r²SCAN+rVV10 gives NaSrI₂Br (space group P2₁/m) a splitting of the top two valence bands of 0.00 eV.